At the r²SCAN + SOC level, tetragonal CoFeV6 (P4/mmm) shows a spin magnetisation of 0.09 T.
At the r²SCAN + SOC level, tetragonal Co2FeHfB (P4/mmm) shows a spin magnetisation of 0.28 T.
At the r²SCAN + SOC level, tetragonal Cu2RhFe (I-4m2) shows a spin magnetisation of 0.92 T.
At the r²SCAN + SOC level, FeNiGa2 (P4/mmm) shows a spin magnetisation of 0.54 T.
According to r²SCAN + SOC, rhombohedral Ir3Ni (R-3m) has a spin magnetisation of 0.16 T.
According to r²SCAN + SOC, monoclinic IrCo2NiSe8 (P2/m) has a spin magnetisation of 0.06 T.
At the r²SCAN + SOC level, monoclinic VInCl4 (C2/c) shows a spin magnetisation of 0.15 T.
At the r²SCAN + SOC level, TiV2Rh (F-43m) shows a spin magnetisation of 0.16 T.
According to r²SCAN + SOC, Ni3Pt2 (R-3m) has a spin magnetisation of 0.54 T.
According to r²SCAN + SOC, tetragonal Zn2Rh4FeSi (P4/mmm) has a spin magnetisation of 0.51 T.
At the r²SCAN + SOC level, Fe2Co3Ir4 (C2/m) shows a spin magnetisation of 1.27 T.
According to r²SCAN + SOC, tetragonal Co4TiSc3 (P4/mmm) has a spin magnetisation of 0.15 T.
According to r²SCAN + SOC, orthorhombic CrBaN3 (Cmcm) has a spin magnetisation of 0.15 T.
According to r²SCAN + SOC, hexagonal Ir3Rh3Ni (P63/m) has a spin magnetisation of 0.24 T.
At the r²SCAN + SOC level, orthorhombic PtFe5 (Cmmm) shows a spin magnetisation of 2.26 T.
At the r²SCAN + SOC level, elpasolite FeKRb2F6 shows a spin magnetisation of 0.33 T.